First-principles data

Calculations on IrAsO4 [I41md] with r2SCAN yield an energy above the convex hull of 100 meV atom⁻¹, a cohesive energy per atom of 4.55 eV per atom, an electronic DOS g(E_F) of 0.28 per eV per atom, an unenhanced Sommerfeld coefficient γ of 3.90 mJ/(mol K²), a density of 8.93 g/cm^3 and a formation energy with SOC of -1.006 eV per atom. With r2SCAN, we obtain for Sc3RuC4 [Immm, no. 71] an energy above the convex hull of 0.0 meV atom⁻¹, a cohesive energy per atom of 6.69 eV per atom, an electronic DOS g(E_F) of 0.32 per eV per atom, an unenhanced Sommerfeld coefficient γ of 6.08 mJ/(mol K²) and a density of 5.12 g/cm^3. With r2SCAN+rVV10, we obtain for LaRh4Bi12 [Im-3, no. 204] an energy above the convex hull of 34 meV atom⁻¹, a cohesive energy per atom of 3.70 eV per atom, an electronic DOS g(E_F) of 0.56 per eV per atom, an unenhanced Sommerfeld coefficient γ of 22.4 mJ/(mol K²), a density of 11 g/cm^3 and a formation energy with SOC of -0.237 eV per atom. Calculations on YIn [Pnma, no. 62] with r2SCAN yield an energy above the convex hull of 37 meV atom⁻¹, a cohesive energy per atom of 3.84 eV per atom, an electronic DOS g(E_F) of 0.53 per eV per atom, an unenhanced Sommerfeld coefficient γ of 2.50 mJ/(mol K²) and a density of 6.26 g/cm^3. Calculations on La2Ni2Ga [C2/c, no. 15] with r2SCAN yield an energy above the convex hull of 13 meV atom⁻¹, a cohesive energy per atom of 4.46 eV per atom, an electronic DOS g(E_F) of 0.68 per eV per atom, an unenhanced Sommerfeld coefficient γ of 8.05 mJ/(mol K²) and a density of 7.55 g/cm^3. Calculations on Sr2Cu4AuAs3 [P-4m2, no. 115] with r2SCAN yield an energy above the convex hull of 51 meV atom⁻¹, a cohesive energy per atom of 3.69 eV per atom, an electronic DOS g(E_F) of 0.26 per eV per atom, an unenhanced Sommerfeld coefficient γ of 6.1 mJ/(mol K²), a density of 7.51 g/cm^3 and a formation energy with SOC of -0.571 eV per atom. Calculations on pyrite-type manganese ditelluride (MnTe2) with r2SCAN+rVV10 yield an energy above the convex hull of 0.0 meV atom⁻¹, a cohesive energy per atom of 3.23 eV per atom, an electronic DOS g(E_F) of 0.05 per eV per atom, an unenhanced Sommerfeld coefficient γ of 0.36 mJ/(mol K²), a density of 6.28 g/cm^3 and a formation energy with SOC of -0.399 eV per atom. Experimentally, it has a density of 6.15 g/cm³ (from lattice constant) and a formation enthalpy of -30 kcal/mol (298 K). With r2SCAN, we obtain for Sc2Fe3Ge4 [Fmmm, no. 69] an energy above the convex hull of 101 meV atom⁻¹, a cohesive energy per atom of 4.52 eV per atom, an electronic DOS g(E_F) of 0.42 per eV per atom, an unenhanced Sommerfeld coefficient γ of 8.82 mJ/(mol K²) and a density of 6.52 g/cm^3. With r2SCAN, we obtain for PdAg2Au [F-43m, no. 216] an energy above the convex hull of 33 meV atom⁻¹, a cohesive energy per atom of 3.40 eV per atom, an electronic DOS g(E_F) of 0.26 per eV per atom, an unenhanced Sommerfeld coefficient γ of 2.48 mJ/(mol K²), a density of 12.84 g/cm^3 and a formation energy with SOC of -0.082 eV per atom. With r2SCAN, we obtain for NiIrGe2 [Pmn2_1, no. 31] an energy above the convex hull of 0.0 meV atom⁻¹, a cohesive energy per atom of 5.22 eV per atom, an electronic DOS g(E_F) of 0.16 per eV per atom, an unenhanced Sommerfeld coefficient γ of 1.52 mJ/(mol K²), a density of 11.27 g/cm^3 and a formation energy with SOC of -0.328 eV per atom. With r2SCAN, we obtain for MgRuGe4 [I4/mcm, no. 140] an energy above the convex hull of 72 meV atom⁻¹, a cohesive energy per atom of 4.07 eV per atom, an electronic DOS g(E_F) of 0.13 per eV per atom, an unenhanced Sommerfeld coefficient γ of 1.86 mJ/(mol K²) and a density of 6.80 g/cm^3. With r2SCAN, we obtain for Sc3SbPO [P21/m] an energy above the convex hull of 94 meV atom⁻¹, a cohesive energy per atom of 5.42 eV per atom, an electronic DOS g(E_F) of 0.39 per eV per atom, an unenhanced Sommerfeld coefficient γ of 5.46 mJ/(mol K²), a density of 4.06 g/cm^3 and a formation energy with SOC of -1.948 eV per atom. With r2SCAN, we obtain for BaMg2AgSi [I4mm] an energy above the convex hull of 51 meV atom⁻¹, a cohesive energy per atom of 2.92 eV per atom, an electronic DOS g(E_F) of 0.41 per eV per atom, an unenhanced Sommerfeld coefficient γ of 4.90 mJ/(mol K²) and a density of 4.23 g/cm^3. With r2SCAN, we obtain for BaIr2Al9 [P6/mmm, no. 191] an energy above the convex hull of 0.0 meV atom⁻¹, a cohesive energy per atom of 4.68 eV per atom, an electronic DOS g(E_F) of 0.13 per eV per atom, an unenhanced Sommerfeld coefficient γ of 3.5 mJ/(mol K²), a density of 5.45 g/cm^3 and a formation energy with SOC of -0.620 eV per atom. Calculations on Mn2Pt4Zn3 [C2/m] with r2SCAN yield an energy above the convex hull of 50 meV atom⁻¹, a cohesive energy per atom of 4.33 eV per atom, an electronic DOS g(E_F) of 0.28 per eV per atom, an unenhanced Sommerfeld coefficient γ of 6.03 mJ/(mol K²), a density of 13.87 g/cm^3 and a formation energy with SOC of -0.577 eV per atom. Calculations on Y6Rh5Ag [Immm, no. 71] with r2SCAN yield an energy above the convex hull of 13 meV atom⁻¹, a cohesive energy per atom of 5.34 eV per atom, an electronic DOS g(E_F) of 0.52 per eV per atom, an unenhanced Sommerfeld coefficient γ of 14.8 mJ/(mol K²) and a density of 7.80 g/cm^3.